Computed values

VTiS3Se (Cm)
functional: optB88-vdW
remark: another spin order may be lower
magnetic moment: 1.03 μB/formula unit

cubic Mo4GaS8
functional: OFR2
magnetic moment: 1.00 μB/formula unit

Zn3TeS2 (Cmc21)
functional: DFT-r2SCAN
magnetic moment: 0.00 μB/formula unit

WSb2O6 (P-1)
functional: DFT-r2SCAN
magnetic moment: 0.00 μB/formula unit

In2Co2LaB (P4/mmm)
functional: DFT-PBEsol
remark: another spin order may be lower
magnetic moment: 1.40 μB/formula unit

Zn4Ni2La13 (Immm)
functional: DFT-r2SCAN
magnetic moment: 0.00 μB/formula unit

Al11O15N (P1)
functional: DFT-HSE06
magnetic moment: 0.00 μB/formula unit

LiCoCrO7P (P1)
functional: r2SCAN+U
remark: the magnetic order is undecided
magnetic moment: 3.00 μB/formula unit

Co4Fe5 (I4/mmm)
functional: DFT-r2SCAN
magnetic moment: 21.92 μB/formula unit

Nb2CuCo (P4/mmm)
functional: DFT-r2SCAN
magnetic moment: 0.00 μB/formula unit

GaRh4NbMg4 (Amm2)
functional: DFT-r2SCAN
magnetic moment: 0.00 μB/formula unit

WNb4In3Bi8O28 (P1)
functional: DFT-r2SCAN
magnetic moment: 0.00 μB/formula unit

In3Au2CoNi4 (Pm)
functional: BLYP
remark: another spin order may be lower
magnetic moment: 1.96 μB/formula unit

Pt7Li4As6 (Im-3m)
functional: DFT-r2SCAN
magnetic moment: 0.00 μB/formula unit

spinel CuRh4FeS8 (F-43m)
functional: DFT (LDA)
remark: other calculations of this phase find no net moment
magnetic moment: 3.71 μB/formula unit

NiCo5 (P-62m)
functional: DFT (LDA)
magnetic moment: 8.35 μB/formula unit

Ga2TeS2 (I41md)
functional: HSE06+D3
magnetic moment: 0.00 μB/formula unit

MgPr2Ge2 (P4/mbm)
functional: DFT-PBE
remark: 4f moments left out
magnetic moment: 0.00 μB/formula unit

SrCa(O2)2 (C2)
functional: r2SCANh
magnetic moment: 0.00 μB/formula unit

FeBi (Cmcm)
functional: DFT-PBE
remark: not the ground state
magnetic moment: 0.00 μB/formula unit

GaSc3O6 (Ia-3)
functional: DFT-HSE06
magnetic moment: 0.00 μB/formula unit

Co4RhNiAl6 (Imm2)
functional: DFT-r2SCAN
remark: another spin order may be lower
magnetic moment: 2.08 μB/formula unit

BiGa13As12 (R3)
functional: DFT-r2SCAN
magnetic moment: 0.00 μB/formula unit

Ga4Mo (Im-3m)
functional: DFT-r2SCAN
magnetic moment: 0.00 μB/formula unit